First-principles data

1. MgVI4 (P2/m): DSH (remark: another spin order may be lower) total magnetic moment 3.0 μB per formula unit
2. RhNi6Cu5 (Immm): TM (remark: another spin order may be lower) magnetic moment 2.76 μB per formula unit
3. GdPd (Cmcm): r2SCAN+rVV10 net magnetic moment 7.4 μB/formula unit
4. Bi2Ni2S5 (Cmc21): r2SCAN+rVV10 net magnetic moment 0.00 μB per formula unit